DFT results

| formula | symmetry | case | functional | density of states within about 0.4 eV of the Fermi level [states/eV per atom] |
|---|---|---|---|---|
| rhombohedral SbRuO3 | R3c, #161 | in the SbCrO3 lattice | vdW-DF-cx | 0.584 |
| Sr2Pd5Au5 | Pmmm | In substituting for Au (12-fold site), 1 in 10 | r2SCAN+SOC | 0.374 |
| tetragonal Ba4PtPd2 | I-42d, #122 | - | DFT (LDA) | 0.512 |
| BaSr3Ga4In4 | Pm | - | DFT-r2SCAN | 0.287 |
| A15 Nb3Al | Pm-3n | Cd substituting for Nb, 1 in 24 | DFT-HSE06 | 0.732 |
| tetragonal Rh3P2 | P-4m2, #115 | - | WC | 0.581 |
| LaAl3Ge2 | P63/mmc | Cd substituting for Al (7-fold site), 1 in 18 | rev-vdW-DF2 | 0.427 |
| rhombohedral Sc3Ti5N8 | R-3m, #166 | - | AM05 | 0.359 |